Fr2PoBr4Cl2 [I4/mmm, tetragonal]; r2SCAN shifted to the HSE06 gap + SOC; refractive index at long wavelengths 2.11; electronic permittivity 4.46; refractive index at 589 nm 2.33; birefringence at long wavelengths 0.153; birefringence at 589 nm 0.279; onset of direct absorption at 1 per μm 2.71 eV
GdFe2Ge2 [I4/mmm]; r2SCAN; resistivity times mean free path along worst axis 20.0 ×10⁻¹⁶ Ω m²; spin polarisation of current 64 %
LaY(BO3)2 [P2_1/c, monoclinic], temperature: 300, mass of: Y, mass: 175.0; Boltzmann equation in r2SCAN, with Y's mass set to 175; free path beyond which half of the heat is carried at 300 K by the Boltzmann equation in r2SCAN, with one element's mass changed 6.5 nm; lattice thermal conductivity along a at 300 K by the Boltzmann equation in r2SCAN, with one element's mass changed 1.62 W/(m K); lattice thermal conductivity along b at 300 K by the Boltzmann equation in r2SCAN, with one element's mass changed 1.56 W/(m K); lattice thermal conductivity along c at 300 K by the Boltzmann equation in r2SCAN, with one element's mass changed 1.38 W/(m K)
TiGaSb [P4/nmm, tetragonal]; r2SCAN; permittivity at 633 nm (ε1) 7.2; permittivity at 633 nm (ε2) 16
K7O2Cl3 [I4/mmm, tetragonal]; r2SCAN+rVV10; volume 27.6 Å³ per atom
Pd2Cu3Au [Cmmm, orthorhombic]; r2SCAN; permittivity at 633 nm (ε1) -10; permittivity at 633 nm (ε2) 18
tetragonal MgF2; r2SCAN; strongest infrared line 461 cm-1; strongest infrared line's intensity 324 km/mol; total infrared intensity 804 km/mol; highest polar longitudinal frequency 623 cm-1
YSiTe3 [P-31m, trigonal]; PBEsol; hole mass (harmonic mean over directions) 0.335 m_e